First-principles data

r²SCAN predicts that Na2LiIrO4 (P2/m) has a distance to the convex hull of 0.0 meV atom⁻¹, a crystal binding energy relative to isolated atoms of 4.31 eV/atom, a density of 6.06 g cm⁻³ and a formation energy E_f calculated with spin–orbit coupling (SOC) of -1.536 eV/atom.